## Ba2AlSiP (P21/m, #11)
r²SCAN+rVV10 shifted to the HSE06 gap results
zero-frequency electronic refractive index: 3.55
electronic contribution to the dielectric constant: 12.6
refractive index at 589 nm: 3.50
double refraction at long wavelengths: 0.781
refractive-index anisotropy at 589 nm: 0.815
direct optical absorption onset E_onset at 1 μm⁻¹: 0.90 eV

## Sr3Cu3(PO4)4 (P21/c, #14)
r2SCAN results
C46: -0.4 GPa

## NdHg2 (P6/mmm)
r2SCAN results
wavelength of the dip in reflectivity: 470 nm
reflectance at the dip minimum: 47 %

## YPt2GaAl (I-4m2)
r2SCAN results
absorption cross section per particle volume (C_abs/V) for a small sphere immersed in water, 400 to 700 nm: 29 μm²/μm³
absorption cross section per particle volume (C_abs/V) for a small sphere immersed in water, 700 to 1350 nm: 3.6 μm²/μm³

## In0.5Ga0.5As/In0.1875Al0.75Ga0.0625As0.625Sb0.375 on InP(001)
HSE06 with spin–orbit coupling results
conduction band offset Ec(In0.1875Al0.75Ga0.0625As0.625Sb0.375) − Ec(In0.5Ga0.5As): 0.962 eV
valence band offset Ev(In0.5Ga0.5As) − Ev(In0.1875Al0.75Ga0.0625As0.625Sb0.375): -0.0448 eV
theoretical band gap Eg of In0.5Ga0.5As: 0.652 eV
theoretical band gap Eg of In0.1875Al0.75Ga0.0625As0.625Sb0.375: 1.57 eV

## YSc5Ru4 (P4/mmm, #123)
r2SCAN results
Fermi-level DOS projected onto Y 4d orbitals (per eV per Y atom): 1.52
Fermi-level DOS projected onto Sc 3d orbitals (per eV per Sc atom): 0.50
Fermi-level DOS projected onto Ru 4d orbitals (per eV per Ru atom): 0.36

## NbOF3 (niobium oxytrifluoride) (Cmcm, #63), O self-interstitial
r²SCAN+rVV10 with HSE06 band edges results
(+/2+) thermodynamic transition level above the valence band edge: 0.79 eV
(+/2+) thermodynamic transition level below the conduction band edge: 3.25 eV
(0/+) thermodynamic transition level above the valence band edge: 1.89 eV
(0/+) thermodynamic transition level below the conduction band edge: 2.15 eV
(2-/0) thermodynamic transition level above the valence band edge: 2.95 eV
(2-/0) thermodynamic transition level below the conduction band edge: 1.09 eV

## Cs2AgBiCl6 double perovskite (Fm-3m), -2.25% biaxial strain in the (001) plane, other dimensions held
GLLB-SC results
me*: 0.37 m_e

## LuPt2B (P6222, #180)
HSE06 with spin–orbit coupling results
equilibrium electron-hole pair density of the undoped crystal at 300 K: 3.1e+20 per cm³
equilibrium electron-hole pair density of the undoped crystal at 600 K: 3.9e+20 per cm³
equilibrium electron-hole pair density of the undoped crystal at 900 K: 5e+20 per cm³

## AgCr(SO4)2 (C2/m, #12)
r²SCAN+U and HSE06 results
static k value: 8

## ScFeZn4 (F-43m, #216)
r2SCAN results
mean atoms-in-molecules (AIM) charge on Sc: 1.51 e
mean atoms-in-molecules (AIM) charge on Fe: -0.06 e
mean atoms-in-molecules (AIM) charge on Zn: -0.36 e

## C18H20N8O2Pt (P-1, #2)
r²SCAN+rVV10 results
mean atoms-in-molecules (AIM) charge on Pt: 0.67 e
mean atoms-in-molecules (AIM) charge on C: 0.47 e
mean atoms-in-molecules (AIM) charge on O: -1.17 e
mean atoms-in-molecules (AIM) charge on N: -1.39 e
mean atoms-in-molecules (AIM) charge on H: 0.22 e

## Ni2B(101)/CuZn(110) interface
r²SCAN+rVV10 results
work of separation: 3.67 J/m^2
adhesion energy Wad (capped at twice the metal's surface energy): 3.23 J/m^2
Young–Dupré contact angle: 0 deg
interfacial distance: 1.72 Å

## Ba2Cu3O6 (P2/m, #10)
r²SCAN shifted to the HSE06 gap results
theoretical onset energy in excess of the band gap Eg: 0.02 eV
direct optical absorption onset E_onset at 10 μm⁻¹: 1.85 eV
photovoltaic efficiency limit of a 0.5 μm film from direct optical transitions: 28.3 %

## LaAc5P6 (C2/m)
r²SCAN+rVV10 results
dNN(La–P): 3.08 Å
dNN(Ac–P): 3.12 Å

## BaCuB2O5 (C2)
r2SCAN results
C46: -1.8 GPa

## Cu2SiTe3 (Cc, #9)
strained cells' stresses (r²SCAN+rVV10) results
P-wave modulus M as provided to AMSET: 100 GPa

## 1T-titanium diselenide
r²SCAN+rVV10 results
exfoliation energy: 21.2 meV/Å^2
exfoliation energy per unit area without the van der Waals term: 5.17 meV/Å^2

## RuSeS (Pmn21, #31)
r2SCAN results
Ru 4d orbital occupancy per atom: 7.1
occupied Ru 4d band center relative to the valence band maximum: -2.18 eV
Se 4p orbital occupancy per atom: 4.1
occupied Se 4p band center relative to the valence band maximum: -4.30 eV
S 3p orbital occupancy per atom: 4.3
occupied S 3p band center relative to the valence band maximum: -4.54 eV

## H2MnAsO5 (C2/c, #15), neutral Mn vacancy, 36 atoms per supercell
vdW-DF2 results
remark: not the ground state
net spin magnetization integrated over the cell: 9.004 Bohr magnetons
maximum site-projected spin moment: 2.603 Bohr magnetons

## Hf2N2S (Immm, #71), Hf vacancy, under the most favorable growth conditions for the defect
r²SCAN with HSE06 band edges results
defect formation enthalpy with the Fermi energy at midgap: 4.67 eV

## Mn2(PO4)F (C2/c)
r²SCAN+U results
magnetization M: 0.0 μB/atom

## AgTiO3 (P-1, #2)
r2SCAN results
C11: 285 GPa
C12: 98.3 GPa
C13: 104 GPa
C22: 149 GPa
C23: 77.7 GPa
C33: 177 GPa

## Cs2AlF5 (Pmn21)
r2SCAN results
electron effective mass along [100]: 0.52 m_e
electron effective mass along [001]: 0.54 m_e
electron m* (∥ b): 0.56 m_e